Simulation summary

| crystal | space group | method | remark | result |
|---|---|---|---|---|
| F1 K1 Mg1 O4 S1 | P6₃ | r2SCAN meta-GGA | - | total moment μ_tot 0.00 μB per formula unit |
| Ni5 Si2 Zn4 | Immm | r2SCAN meta-GGA | - | total magnetic moment per formula unit 0.00 μB |
| NH₄MnPO₄·H₂O | Pnma | r2SCAN+U+rVV10 | - | total magnetic moment 0.00 μB per formula unit |
| B20 MnSi | P2₁3 | WC | - | total magnetic moment per formula unit 0.91 μB |
| B2 Hf1 O6 V1 | R3̄ | r2SCAN+U | - | net moment per formula unit 0.00 μB |
| Li2 Nb1 O6 Ta1 | R3 | HSE06 hybrid DFT | - | net moment 0.00 μB/formula unit |
| MoW3O8 | Pm-3m | DFT (PBEsol) | another spin order may be lower | total magnetic moment per formula unit 7.92 μB |
| Fe1 Pt1 V6 | Amm2 | r2SCAN meta-GGA | - | net moment 1.47 μB/formula unit |
| Ge3 La1 | Cmcm | r2SCAN meta-GGA | - | total magnetic moment 0.00 μB/formula unit |
| Al2 Be1 P4 Si1 | Pc | HSE06 hybrid DFT | - | net moment 0.00 μB/formula unit |
| Ca3 Se2 Te1 | P6₃/mmc | r2SCAN meta-GGA | - | magnetic moment 0.00 μB/formula unit |
| Mg1 Mn1 Pt2 | Cmmm | BEEF-vdW | other calculations of this phase find no net moment | magnetic moment per formula unit 4.44 μB |
| Ti3 Tl1 | I4/mmm | r2SCAN meta-GGA | - | net magnetic moment 0.00 μB/formula unit |
| La10 Rh3 Ru7 Si10 | P4̄m2 | r2SCAN meta-GGA | - | magnetic moment 0.00 μB per formula unit |
| wurtzite InBi | - | r2SCAN+rVV10 | - | magnetic moment per formula unit 0.00 μB |
| O7 Sr1 Ta2 Tl2 | I4/mmm | r2SCAN+rVV10 | - | net moment per formula unit 0.00 μB |
| Co2Pd3Mn4 | C2/m | DFT (PBEsol) | another spin order may be lower | magnetic moment per formula unit 16.27 μB |
| NbFeSb | F-43m | PBE+U | - | total spin moment 0.00 μB per formula unit |
| chalcopyrite CuFeS₂ | - | r2SCAN+D4 | in its own antiferromagnetic order | total moment μ_tot 0.00 μB per formula unit |
| Cu5 Mn1 | Amm2 | DFT (PBEsol) | not the ground state | total spin moment per formula unit 3.65 μB |
| Al2 Fe1 Ni1 S5 | P6₃mc | r2SCAN+rVV10 | the magnetic order is undecided | magnetic moment 2.00 μB per formula unit |
| D022 NbAl₃ | I4/mmm | r2SCAN+rVV10 | - | total magnetic moment per formula unit 0.00 μB |
| LaAu5Sb2 | R3 | r2SCAN meta-GGA | - | magnetic moment 0.00 μB/formula unit |
| Cd1 Te1 | P4₂/mnm | r2SCAN+rVV10 | - | magnetic moment 0.00 μB/formula unit |